Computed values

| compound | symmetry | method | result |
|---|---|---|---|
| LiKSi2O5 | P2_1 | DFT (r2SCAN) | max. EO coefficient r_ij 0.77 pm/V; (n³r)_max 2.86 pm/V; maximum electro-optic figure of merit n³r/ε (ε along the field) 0.48 pm/V |
| PdF4 | Fdd2 | DFT (r2SCAN) | max. EO coefficient r_ij 5.91 pm/V; (n³r)_max 46.6 pm/V; maximum electro-optic figure of merit n³r/ε (ε along the field) 11.3 pm/V |
| C12H6N4O2Zn | Pc | r²SCAN and r²SCAN+rVV10 | max. EO coefficient r_ij 1.28 pm/V; (n³r)_max 10.3 pm/V; maximum electro-optic figure of merit n³r/ε (ε along the field) 2.55 pm/V |
| irarsite (IrAsS) | P2_13 | DFT (r2SCAN) | max. EO coefficient r_ij 0.12 pm/V; (n³r)_max 6.18 pm/V; maximum electro-optic figure of merit n³r/ε (ε along the field) 0.37 pm/V; index of refraction (n) 3.719 |
| MoWS4 | P-6m2 | r²SCAN and r²SCAN+rVV10 | max. EO coefficient r_ij 0.18 pm/V; (n³r)_max 9.13 pm/V; maximum electro-optic figure of merit n³r/ε (ε along the field) 0.66 pm/V |
| AlLaCaO4 | I4mm | DFT (r2SCAN) | max. EO coefficient r_ij 2.53 pm/V; (n³r)_max 20.5 pm/V; maximum electro-optic figure of merit n³r/ε (ε along the field) 1.10 pm/V |